First-principles data

Calculations on tetragonal Ga2Te3 (I4_1md) with r²SCAN+rVV10 yield a vibrational entropy (50 K) of 46.0 J/(mol K), a vibrational entropy (100 K) of 98.0 J/(mol K), a vibrational entropy (200 K) of 171.0 J/(mol K), a vibrational entropy (298 K) of 218.0 J/(mol K), a vibrational entropy (600 K) of 303.0 J/(mol K) and a vibrational entropy (1000 K) of 366.5 J/(mol K). In experiments on Ga2Te3 (F-43m), the standard entropy is 53.2 cal/(mol K) (298 K).